{"compound": "Fe2Mn", "space_group": "P-3m1, No. 164", "method": "DFT-PBE", "volume of the conventional unit cell (Z = 1) [Å³]": 33.89}
{"compound": "Al3W2", "space_group": "P4/m, No. 83", "method": "MS-B86bl", "cell volume [Å³]": 152.0, "number of atoms in the cell": 10}
{"compound": "Ca2CoNiSi6", "space_group": "Amm2", "method": "DFT-r2SCAN", "conventional cell volume [Å³]": 315.8, "number of formula units Z": 2}
{"compound": "MgO3Zr", "space_group": "Cm, No. 8", "method": "vdW-DF2", "unit cell volume [Å³]": 388.6, "number of formula units Z": 6}
{"compound": "Al3Ga2N6Sc", "space_group": "C2/m, No. 12", "method": "DFT-PBE", "cell volume V (24 atoms) [Å³]": 226.1}
{"compound": "TiP2S6", "space_group": "R3", "method": "HSE06+D3", "cell volume (hexagonal axes, Z = 3) [Å³]": 611.0}
{"compound": "CoHfSi", "space_group": "F-43m, No. 216", "method": "DFT-PBE", "cell volume [Å³]": 193.7, "number of formula units Z": 4}
{"compound": "AgAl2Au6", "space_group": "Fmmm, No. 69", "method": "DFT-PBEsol", "unit cell volume [Å³]": 593.4, "number of atoms in the cell": 36}
{"compound": "Ag4Ga5Mg2", "space_group": "Immm, No. 71", "method": "DFT-r2SCAN", "unit cell volume (Z = 2) [Å³]": 397.5}
{"compound": "MoCu3RuNi3", "space_group": "Pmm2", "method": "PET-OMat-S (machine-learned potential)", "unit cell volume (8 atoms) [Å³]": 98.16}
{"compound": "CoGa2SSe3", "space_group": "P1, No. 1", "method": "DFT-r2SCAN", "remark": "not the ground state", "cell volume V [Å³]": 161.3, "number of formula units Z": 1}
{"compound": "ZrV4Mo", "space_group": "F-43m", "method": "rev-vdW-DF2", "unit cell volume (24 atoms) [Å³]": 363.1}
{"compound": "InN3ScY", "space_group": "Pmmm, No. 47", "method": "PET-MAD-S 1.6+D3(BJ) (machine-learned potential)", "unit-cell volume (12 atoms) [Å³]": 153.3}
{"compound": "CdLi", "space_group": "P-6m2, No. 187", "method": "DFT-r2SCAN", "conventional cell volume [Å³]": 38.52, "number of atoms in the cell": 2, "volume per atom [Å³]": 19.26}
{"compound": "Li9NTe3", "space_group": "Pm-3m, No. 221", "method": "AM05", "cell volume [Å³]": 223.7, "number of atoms in the cell": 13}
{"compound": "Mg3NbN3F", "space_group": "Pmmm", "method": "DFT-r2SCAN", "cell volume V [Å³]": 82.72, "number of atoms in the cell": 8, "volume per atom [Å³]": 10.34}
{"compound": "As2BaCa2O8", "space_group": "R-3, No. 148", "method": "DFT-r2SCAN", "conventional cell volume (hexagonal axes, 39 atoms) [Å³]": 527.3, "volume per atom [Å³]": 13.52}
{"compound": "Au3In2Sn", "space_group": "P21/m", "method": "DFT-PBEsol", "conventional cell volume (12 atoms) [Å³]": 257.1, "volume per atom [Å³]": 21.43}
{"compound": "Nb6Ti7", "space_group": "R-3m, No. 166", "method": "DFT-HSE06", "remark": "doubtful: it relaxed to a cell whose proportions differ from the given one's by over 8%", "volume of the conventional unit cell (hexagonal axes) [Å³]": 686.8, "number of atoms in the cell": 39}
{"compound": "Cd3MgSe3Te", "space_group": "Pmm2, No. 25", "method": "PET-OMAD-S (machine-learned potential)", "unit-cell volume [Å³]": 185.2, "number of formula units Z": 1, "volume per atom [Å³]": 23.16}
{"compound": "B2PSb", "space_group": "R3m, No. 160", "method": "DFT-PBEsol", "conventional cell volume (hexagonal axes, 12 atoms) [Å³]": 175.4, "volume per atom [Å³]": 14.62}
{"compound": "IrMoRh2", "space_group": "Amm2, No. 38", "method": "DFT-r2SCAN", "cell volume V (Z = 4) [Å³]": 226.1, "volume per atom [Å³]": 14.13}
{"compound": "BiCsO6Ti2", "space_group": "P4/mmm, No. 123", "method": "MACE-MPA-0 (machine-learned potential)", "unit cell volume (Z = 1) [Å³]": 128.1}
{"compound": "MgZnO2", "space_group": "Pc", "method": "PET-MAD-S 1.6 (machine-learned potential)", "unit cell volume (16 atoms) [Å³]": 188.7}